Computed values

rocksalt MgSe; vdW-DF3-opt1; conventional cell volume (8 atoms) 162.3 Å³
tetragonal FeCu3Co4Mn4Ni4 (space group I4mm, No. 107); DFT (PBE); conventional cell volume 369.9 Å³; number of atoms in the cell 32
rhombohedral SrCa2Zn8Ga (space group R-3m, No. 166); r2SCAN meta-GGA; conventional cell volume (hexagonal axes) 680.8 Å³; number of formula units Z 3
hexagonal MgAgP (space group P-62m, No. 189); DFT (PBE); conventional cell volume (Z = 3) 159.8 Å³